DFT results

DFT (r2SCAN) run on Sc8InS4 (I4/m) finished: phonon energy ħω below which 50% of the resistivity ρ(77 K) arises = 15 meV
DFT (r2SCAN) run on C15 LaRh2 (Fd-3m) finished: phonon energy ħω below which 50% of the resistivity ρ(77 K) arises = 11 meV